Simulation summary

At the HSE06 level, ordered Rb0.5K0.5HSO3 (space group P1) (+3% uniaxial deformation along [001]) shows a unit-cell parameter a of 4.994 angstrom, a lattice parameter b of 5.842 angstrom, a c-axis length of 6.910 angstrom, a mass per unit volume of 2.600 g cm⁻³, an average nearest-neighbor distance ⟨d_NN⟩ of 1.547 angstrom and a shortest S–X distance (X in the first shell) of 1.478 angstrom.

According to r2SCAN with HSE06 band edges, the point defect Mn_Ca in CaBi2O4 (space group C2/m) (remark: further charges may be stable) has a zero-phonon line (ZPL) for hole capture at q = +1 of 1.83 eV, a relaxation energy for hole capture in charge state +1 of 1.28 eV, a mean energy of the phonons coupled to hole capture by a centre of charge +1 of 41 meV, a Huang–Rhys factor S (lower bound, hole capture, q = +1) of 31.1 and a ΔE_b (classical, nonradiative hole capture, q = +1) of 0.06 eV.

At the r2SCAN level, a dilute P solute in Ni3PdSi4 (space group P21/m) (remark: it replaces Si; with a chemical potential of -0.1 eV for the replaced atom) shows an impurity solution energy relative to its pure element of 0.07 eV.

According to r2SCAN, ZrZnGa2 (space group P4/mmm) has a shortest Zn–Ga bond length of 2.85 angstrom and a shortest Zr–Ga bond length of 2.85 angstrom.

According to r2SCAN, CuAl (space group Pnma) has a Drude plasma energy of 7.0 eV, an rms Fermi velocity of 1.09 ×10⁶ m/s, a logarithmic average phonon frequency ω_log of 18 meV, a coupling-weighted RMS phonon energy of 24 meV, an electron-phonon coupling constant λ times mean square phonon energy of 160 meV² and a phonon energy at which the cumulative electron-phonon coupling λ(ω) reaches half its total of 17 meV.

At the r2SCAN level, BaIrPd2In4 (space group R-3m) shows a Re ε_r at 633 nm wavelength of -4.7 and an imaginary permittivity ε″ at 633 nm of 13.

At the r2SCAN level, AcAg2Cd (space group Fm-3m) shows a mass per unit volume of 9.13 g cm⁻³, an E_coh per atom of 2.80 eV atom⁻¹ and a density of states at the Fermi level of 1.096 per eV per atom.

At the SevenNet-l3i5+D3(BJ) (machine-learned potential) level, ordered Mg0.2Cd0.2Hg0.6S (space group R3m) shows a lowest Γ-point phonon frequency excluding acoustic modes (imaginary reported as negative) of 18.71 cm-1.

According to r2SCAN+SOC, the point defect Sb_Bi in BaInBi4 (space group F-43m) (25% Sb doping) (remark: doubtful: the cells may differ in a second way, such as a distortion that only some of them made, so their differences needn't come from the stated change) has a DOS near E_F (about ±0.4 eV) of 0.428 states/eV per atom.

At the HSE06 with spin–orbit coupling level, hole carriers in ordered BaTe0.75Se0.25 (space group Cmmm) shows a Seebeck coefficient (1e+18 cm⁻³ doping, 900 K) of 651 μV K⁻¹, a Seebeck coefficient (1e+19 cm⁻³ doping, 900 K) of 453 μV K⁻¹, a Seebeck coefficient (1e+20 cm⁻³ doping, 900 K) of 262 μV K⁻¹ and a Seebeck coefficient (1e+21 cm⁻³ doping, 900 K) of 110 μV K⁻¹.

At the r2SCAN level, Lu2MoO5 (space group P-1) shows a ΔH_f of -3.2 eV atom⁻¹.

At the r2SCAN level, Sr4CaB3N6 (space group Im-3m) shows a strontium 4d density of states at the Fermi energy per eV per strontium atom of 0.77, a calcium 3d density of states at the Fermi energy per eV per calcium atom of 1.04, a boron 2p density of states at the Fermi energy per eV per boron atom of 0.31 and a nitrogen 2p density of states at the Fermi energy per eV per nitrogen atom of 0.11.

According to r2SCAN, MnNi3Sn2 (space group P-3m1) has a total magnetic moment per atom of 0.0 μB per atom.

At the r2SCAN level, Ti6MnFe (space group I4/mmm) shows a largest local spin moment inside an integration sphere of 0.75 μB.

According to r2SCAN, ZnS (space group P3m1) has a hole effective mass in the ab plane of 1.1 m₀ and a c-axis hole effective mass of 2.7 m₀. When ZnS (hexagonal) is measured, the hole mass is 1.4 m_e (along c, heavy hole). When ZnS (α, P63mc) is measured, the hole mass is 0.5 m_e (in the basal plane).

According to PET-OMAD-S (machine-learned potential), GaP (space group P6_3/mmc) has an energy relative to zinc blende of 377.6 meV atom⁻¹.

According to r2SCAN, ScAu2Zn2Ga2 (space group R-3m) has a Zn quadrupolar coupling magnitude of 9.29 MHz, a Zn NQR frequency ν_NQR (highest line) of 2.79 MHz, a V_zz(Ga) of 12.7 ×10²¹ V/m², a gallium electric field gradient (EFG) asymmetry parameter of 0.00, a Ga quadrupolar coupling magnitude of 52.6 MHz and a Ga NQR frequency ν_NQR (highest line) of 26.3 MHz.

At the r2SCAN+rVV10 shifted to the HSE06 gap level, V(CN2)F (space group Cmcm) shows a refractive index n along [100] at λ = 589 nm of 2.11, a refractive index at 589 nm for light polarized along b of 2.65 and a RI at 589 nm (along c) of 2.72.

According to HSE06, Cs2TlZn2F7 (space group I4/mmm) has a calculated E_g (direct) of 5.92 eV, a bandgap calculated with spin–orbit coupling (SOC) of 5.48 eV and a calculated lowest direct bandgap including spin-orbit interaction of 5.69 eV.

At the r2SCAN level, YCoIn (space group C2/m) shows a Debye temperature from elastic constants of 241.0 K.

At the r2SCAN level, La4Mg3Fe (space group P4/mmm) shows a V_zz(Fe) of 7.29 ×10²¹ V/m² and an iron electric field gradient (EFG) asymmetry parameter of 0.00.

At the r2SCAN level, the (001) surface of ScAsO4 (space group Cmcm) (ending in half a plane of Sc over O) shows a scalar surface stress ½ Tr f (positive if tensile) of -0.7 N/m.

At the r2SCAN level, ZrTa3Al2 (space group Fmm2) shows a ΔH_f of -0.2 eV atom⁻¹.

According to r2SCAN+U, FeV2O6 (space group P1) has a formation energy relative to the convex hull of 106 meV atom⁻¹ and a mass per unit volume of 3.12 g cm⁻³.

According to HSE06, LaPd2Ag3 (space group P6/mmm) has a calculated band-gap energy of 0.0 eV.

At the HSE06 level, Li2FeBr5 (space group Cm) shows a total magnetic moment per atom of 0.0 μB per atom.

At the r2SCAN with HSE06 band edges level, the point defect F_O in double perovskite Ba2CaTeO6 (at the chemical potential limit most favorable to the defect) shows a charge-state +1 formation energy (E_F at the VB maximum) of -1.66 eV, a charge-state 0 formation energy (E_F at the VB maximum) of 2.19 eV and a charge-state -1 formation energy (E_F at the VB maximum) of 5.78 eV.

According to r2SCAN, Sr2Ru3O8 (space group C2/m) (remark: without LO-TO splitting) has a top zone-centre optical mode of 620 cm-1.

According to r2SCAN+rVV10, Nb4AlC3(0001)/InBi(102) has a work per unit area to separate the interface into two free surfaces of 2.72 J m⁻², a shortest interatomic distance across the interface of 2.90 angstrom and a work function difference (Nb4AlC3 minus InBi) of 0.37 eV.

At the r2SCAN level, Ba2AuIn7 (space group P4mm) shows a 400–700 nm absorption cross section per volume of a sphere in water in the small-particle limit of 14 μm²/μm³ and a 700–1350 nm absorption cross section per volume of a sphere in water in the small-particle limit of 5.4 μm²/μm³.

At the r2SCAN+rVV10 shifted to the HSE06 gap level, C15H11BrO3S (space group P-1) shows a refractive index at 589 nm in a direction 20° from the a axis of 1.74, a n at 589 nm along the indicatrix axis 17° from the crystallographic c axis of 1.94 and a refractive index n at 34° from [010] (λ = 589 nm) of 2.03.

At the GFN1-xTB (tight binding) level, MoSi3C4 (space group Amm2) (under 6 GPa) shows a DOS near E_F (about ±0.2 eV) of 0.360 states/eV per atom.